cubic MnRh [Pm-3m] by r²SCAN → energy above hull 0.0 meV/atom, cohesive energy 4.75 eV/atom, states at Fermi level 0.81 per eV per atom, unenhanced Sommerfeld coefficient 3.82 mJ/(mol K²), density 9.38 g/cm³
tetragonal La2Pt3CuGe4 [P-4m2] by r²SCAN → energy above hull 0.0 meV/atom, cohesive energy 5.37 eV/atom, states at Fermi level 0.44 per eV per atom, unenhanced Sommerfeld coefficient 10.4 mJ/(mol K²), density 10.51 g/cm³, formation energy with spin-orbit coupling -0.925 eV/atom
tetragonal Ho2CdGe2 [P4/mbm] by r²SCAN → energy above hull 0.0 meV/atom, states at Fermi level 0.28 per eV per atom, unenhanced Sommerfeld coefficient 3.30 mJ/(mol K²), density 8.94 g/cm³
rhombohedral Ac2IrTe [R-3m] by r2SCAN+rVV10 → energy above hull 0.0 meV/atom, cohesive energy 5.70 eV/atom, states at Fermi level 0.58 per eV per atom, unenhanced Sommerfeld coefficient 5.52 mJ/(mol K²), density 9.72 g/cm³, formation energy with spin-orbit coupling -1.225 eV/atom